Computed values

r2SCAN+rVV10+SOC gives Ti3Si4C7 in No. 160 a conventional cell volume (hexagonal axes, Z = 3) of 480.6 Å³. DFT-r2SCAN predicts that TaVRh2 in No. 123 has a conventional cell volume of 58.92 Å³ and a number of formula units Z of 1. PET-OMAD-S (machine-learned potential) predicts that TiTa2C3 in C2/m has a conventional cell volume (12 atoms) of 127.2 Å³. DFT-r2SCAN gives Pr2TeO6 in No. 19 a conventional cell volume (36 atoms) of 531.7 Å³. DFT-PBEsol predicts that ordered PbCdS0.5Se1.5 in No. 6 has a conventional cell volume (8 atoms) of 196.3 Å³. DFT-PBEsol gives In2AsSb in No. 21 a conventional cell volume of 200.4 Å³ and a number of formula units Z of 2. SCAN gives ordered AlAs0.6Sb0.4 in No. 44 a conventional cell volume of 505.2 Å³ and a number of atoms in the cell of 20. rev-vdW-DF2 gives C6N4 in No. 14 a conventional cell volume of 303.9 Å³ and a number of atoms in the cell of 20. r2SCAN+U+rVV10 predicts that MnNbCl6 in No. 148 has a conventional cell volume (hexagonal axes, 24 atoms) of 552.7 Å³ and a volume per atom of 23.03 Å³. r2SCAN+U predicts that Cs3CoO4 in No. 121 has a conventional cell volume (16 atoms) of 374.4 Å³ and a volume per atom of 23.40 Å³. r2SCAN+rVV10 gives NaIn2AlF6 in No. 225 a conventional cell volume of 560.0 Å³ and a number of formula units Z of 4. DFT-r2SCAN predicts that MgBe2O3 in No. 36 has a conventional cell volume (24 atoms) of 195.8 Å³.